Ca2MgIr2 in C2/c, 193Ir Mössbauer spectrum by r2SCAN => Ir Mössbauer isomer shift with respect to iridium metal 1.70 mm/s
Ba2Ir2GeSi in P4mm, 193Ir Mössbauer spectrum by r2SCAN+rVV10 => Ir Mössbauer isomer shift with respect to iridium metal -0.21 mm/s
KIrP in #129, 193Ir nuclear gamma resonance (NGR) spectrum by r2SCAN+rVV10 => Ir Mössbauer isomer shift with respect to iridium metal -0.40 mm/s
Nb2Fe3Ir in #194, 193Ir nuclear gamma resonance (NGR) spectrum by r2SCAN => Ir Mössbauer isomer shift with respect to iridium metal 1.82 mm/s